crystal; symmetry; case; functional; result
ordered CdTe0.25Se0.75; Pmm2, #25; Bi_Te center; r²SCAN+rVV10, against HSE06's band edges; "acceptor ionisation energy (E_A − E_V) 1.03 eV; defect PL peak position 0.02 eV; classical energy barrier to non-radiative capture at the defect 0.00 eV"
CsZnScSeS2; Cmc2_1, #36; P_S center; r²SCAN, against HSE06's band edges; "acceptor ionisation energy (E_A − E_V) 0.90 eV; ionization energy of the deepest defect level, measured from the nearer band edge 0.90 eV; acceptor-related photoluminescence band maximum ħω_max 1.44 eV; classical energy barrier to non-radiative capture at the defect 0.87 eV"
Mg6NiO8; Fm-3m, #225; Sc_Ni center; r²SCAN, against HSE06's band edges; "acceptor ionisation energy (E_A − E_V) 1.19 eV; ionization energy of the deepest defect level, measured from the nearer band edge 1.19 eV; defect PL peak position 1.59 eV; classical energy barrier to non-radiative capture at the defect 1.55 eV"